{"compound": "MgAu2F8", "space_group": "P2_1/c, #14", "system": "Li at the Mg position, at the chemical potential limit most favorable to the defect", "method": "r2SCAN with HSE06 band edges", "remark": "further charges may be stable", "energy of formation for net charge -1 with the electron chemical potential at the VBM [eV]": 2.58}
{"compound": "Pt2InGe2", "space_group": "C2/m, #12", "method": "r2SCAN meta-GGA", "remark": "metallic, and in good metals electrons carry most of the heat", "bulk/shear modulus ratio": 2.85, "longitudinal wave velocity [km/s]": 3.92, "transverse speed of sound [km/s]": 1.91, "mean acoustic wave velocity [km/s]": 2.15, "Θ_D [K]": 242, "κ_min [W/m-K]": 0.62}
{"compound": "Cs2KOI", "space_group": "P4/mmm, #123", "method": "r2SCAN+D4", "conduction-band effective mass [m0]": 0.41}
{"compound": "monoclinic AlNbO4", "system": "Nb 3d XPS peak, reference: niobium, in space group 229", "method": "r2SCAN meta-GGA", "BE relative to the VBM [eV]": 204.62, "core-level binding energy shift [eV]": 2.32, "initial-state core-level shift [eV]": 0.23, "core-hole screening contribution to the binding energy shift [eV]": 2.09}